When Ba2ZnN2 in I4/mmm is calculated with PBE+D4, the average electron effective mass is 0.85 m_e.

We ran r²SCAN on tetragonal Cl5 In1 Sn2 in I4/mcm, no. 140 and found that its average electron effective mass is 0.65 m_e.

We ran LAK on rhombohedral Al1 N2 Sc1 in R3m, no. 160 (uniaxially strained by +1.6% along [1-100]) (remark: doubtful) and found that its average electron effective mass is 1.71 m_e.

We ran r²SCAN on TlSr2NbO6 in P21/c and found that its average electron effective mass is 0.46 m_e.

We ran PBEsol+D3 on cristobalite-type BPO4 and found that its average electron effective mass is 1.58 m_e.

When cubic Ba3 Pb1 Se4 in Pm-3m, no. 221 is calculated with GGA-PBEsol, the average electron effective mass is 0.19 m_e.

When MgAl2O4 spinel (-3% biaxial strain parallel to (001)) is calculated with GGA-PBEsol, the average electron effective mass is 0.38 m_e.

We ran DFT-LDA on hexagonal Na3Sb (-1% biaxial strain parallel to (0001)) and found that its average electron effective mass is 0.07 m_e.